{"compound": "SiO2(100) [P41212]/tetragonal ZrO2(100) stack, fit 2", "method": "r2SCAN+rVV10 with HSE06 band edges", "valence band offset ΔE_v (positive if lower in ZrO2) [eV]": -0.0816, "conduction band offset ΔE_c (positive if lower in ZrO2) [eV]": 1.78}
{"compound": "WS2(0001)/InAs(111)A stack", "method": "r2SCAN+rVV10 with HSE06 band edges", "valence band offset ΔE_v (positive if lower in InAs) [eV]": -0.982, "conduction band offset ΔE_c (positive if lower in InAs) [eV]": 0.231}
{"compound": "Gd3BiO3(20-1)/KSmS2(0001) stack", "method": "r2SCAN+rVV10 with HSE06 band edges", "remark": "4f levels left out", "valence band offset ΔE_v (positive if lower in KSmS2) [eV]": 0.56, "conduction band offset ΔE_c (positive if lower in KSmS2) [eV]": -1.91}
{"compound": "AlGaAs2(001) [zincblende (100)]/ZnSiAs2(100) stack, fit 4", "method": "r2SCAN+rVV10 with HSE06 band edges", "remark": "not checked against measurements", "valence band offset ΔE_v (positive if lower in ZnSiAs2) [eV]": -0.14, "conduction band offset ΔE_c (positive if lower in ZnSiAs2) [eV]": -0.08}
{"compound": "Sr3Sn2O7(100)/RuS2(100) stack", "method": "r2SCAN+rVV10 with HSE06 band edges", "valence band offset ΔE_v (positive if lower in RuS2) [eV]": -0.757, "conduction band offset ΔE_c (positive if lower in RuS2) [eV]": 1.62}
{"compound": "SiC2N4(110)/Cu3VS4(110) stack", "method": "r2SCAN+rVV10 with HSE06 band edges", "valence band offset ΔE_v (positive if lower in Cu3VS4) [eV]": -1.81, "conduction band offset ΔE_c (positive if lower in Cu3VS4) [eV]": 1.75}
{"compound": "Pnnm FeP2(101) on Pca21 CoAsS(010)", "method": "r2SCAN+rVV10 with HSE06 band edges", "valence band offset ΔE_v (positive if lower in CoAsS) [eV]": 0.23, "conduction band offset ΔE_c (positive if lower in CoAsS) [eV]": 0.06}
{"compound": "F-43m ZnTe(110) on F-43m TiPtGe(110)", "method": "r2SCAN+rVV10 with HSE06 band edges", "valence band offset ΔE_v (positive if lower in TiPtGe) [eV]": -0.868, "conduction band offset ΔE_c (positive if lower in TiPtGe) [eV]": -0.338}